- KAgZn3S2O2 (space group Cm): AM05 (remark: doubtful: it includes the strain energy of another functional's geometry) ΔE_mix vs. Cm KAgZn3O4 and Cm KAgZn3S4 62.06 meV/atom